tetragonal Ba$_{4}$SbTe$_{2}$ (space group I4$_{1}$/amd) was studied in r2SCAN+rVV10, where its ⟨V$_{Bader}$⟩(Ba) equals 33.9 Å3, its ⟨V$_{Bader}$⟩(Sb) equals 68.1 Å3 and its ⟨V$_{Bader}$⟩(Te) equals 56.5 Å3.

a film of Cmcm zirconium digermanide (001) on Fm$\bar{3}$m gold (111), lattice match 2 was studied in r2SCAN+rVV10, where its work of separation per unit area equals 2.15 J m⁻², its smallest cross-interface atomic separation equals 2.49 Å and its contact potential difference Φ(ZrGe$_{2}$) − Φ(Au) equals -0.982 eV.

cubic Ga$_{4}$PBi$_{3}$ (space group P$\bar{4}$3m) was studied in PET-MAD-S 1.6 (machine-learned potential), where its V/N equals 28.8 A^3/atom.

Within r²SCAN, Ti3NiAl2O (space group Fd-3m) is found to have an EFG V$_{zz}$ (Ti) of -1.79 ×10²¹ V/m², a η of the EFG at Ti of 0.73, a modulus of the titanium nuclear quadrupole coupling e²Qq/h of 10.7 MHz, a highest Ti NQR frequency of 2.16 MHz, an EFG V$_{zz}$ (Ni) of -2.54 ×10²¹ V/m² and a η of the EFG at Ni of 0.00.

The point defect N$_{\mathrm{i}}$ in anosovite-type tantalum(V) nitride was studied in r2SCAN with HSE06 band edges, where its ZPL (e⁻ capture at q = +1) equals 1.21 eV, its relaxation energy E$_{rel}$ (electron capture, initial charge +1) equals 0.89 eV, its ⟨ħω⟩ (e⁻ capture, initial q = +1) equals 64 meV, its lower bound on the HR factor for electron capture at charge +1 equals 14.0 and its classical ΔE$_{b}$ for nonradiative electron capture at charge +1 equals 0.03 eV.

CaTaN2 (space group P63/mmc) was studied in r²SCAN (remark: the magnetic order is undecided), where its net spin moment equals 0.15 μB per atom.

Within r2SCAN+SOC, holes in Ba2InSbS5 (space group Cmc21) is found to have a S at carrier concentration 1e+18 cm⁻³ and T = 900 K of 683 μV/K, a S at carrier concentration 1e+19 cm⁻³ and T = 900 K of 486 μV/K, a S at carrier concentration 1e+20 cm⁻³ and T = 900 K of 289 μV/K and a S at carrier concentration 1e+21 cm⁻³ and T = 900 K of 100 μV/K.

orthorhombic CsGaH$_{4}$ (space group Pnma) was studied in r²SCAN, where its mean Bader charge on cesium atoms equals 0.85 e, its mean Bader charge on gallium atoms equals 1.06 e and its mean Bader charge on hydrogen atoms equals -0.48 e.

Within HSE, the point defect Ta$_{\mathrm{Ti}}$ in orthorhombic barium dititanate (space group Pnma) (site 4c at 0.27 0.25 0.9) (remark: further charges may be stable) is found to have a (+/0) CTL above the VBM of 4.18 eV and a donor ionization energy (+/0) of 0.36 eV.

Within HSE, the (010) surface of CuSb2F12 (space group P-1) (ending in half a plane of Cu over 6 F, from the bulk band edges) is found to have a conduction band minimum below the vacuum level of 6.63 eV.

Within r²SCAN, KEu(NH2)3 (space group P21/c) is found to have a 5d-projected local density of states at the Fermi level per eV per europium atom of 0.034, a 4f-projected local density of states at the Fermi level per eV per europium atom of 1.34, a 2p-projected local density of states at the Fermi level per eV per nitrogen atom of 0.021 and a 1s-projected local density of states at the Fermi level per eV per hydrogen atom of 0.005.

monoclinic BaCa$_{5}$Te$_{6}$ (space group C2/m) (at 300 K) was studied in r2SCAN+rVV10, where its lattice thermal conductivity equals 4.3 W/(m·K), its phonon thermal conductivity of the isotopically pure crystal equals 4.4 W/(m·K), its polycrystalline lattice thermal conductivity (100 nm grain size) equals 2.5 W/(m·K), its phonon thermal diffusivity D$_{ph}$ equals 3.6 mm²/s, its C$_{V}$/V equals 1.19 MJ/(m³ K) and its anharmonic phonon line width in % of frequency (heat-capacity-weighted average) equals 1.6.

Within r²SCAN, tetragonal LaTaCo (space group P4/nmm) is found to have an unscreened Drude ħω_p of 4.76 eV, a minimum unscreened ħω_p over polarizations of 4.59 eV, a lowest plasmon excitation energy of 13.61 eV, a solar absorptance α$_{s}$ (opaque) of 44 %, a luminous transmittance of a 10 nm thick film of 20 % and an energy width ΔE of the hyperbolic window of 0.00 eV.

Within vdW-DF-C09, cubic Mn$_{6}$Zn$_{2}$CN (space group Fm$\bar{3}$m) is found to have a density of states within about 0.4 eV of the Fermi energy of 0.981 states/eV per atom, a spin polarization ratio near the Fermi energy of -18.45 % and a maximum local spin moment of 2.587 μ_B.

Within HISS, B2 PdAl (space group Pm-3m) (-0.5% uniaxial strain along [111]) is found to have a V/N of 14.1 A^3/atom.

TaCo3 (space group R-3m) was studied in r²SCAN, where its volume dependence of the magnetic moment, ∂ln m/∂ln V equals 1.39 and its bulk modulus −V(∂P/∂V) equals 253 GPa.